Calculated properties

compound	space group	method	result
Al4As3Sb	Cm, no. 8	DFT-PBEsol	unit cell volume 390.9 Å³; number of formula units Z 2; volume per atom 24.43 Å³
LiIn2Ag	P4/mmm, no. 123	PET-OMat-S (machine-learned potential)	volume of the conventional unit cell (Z = 1) 81.78 Å³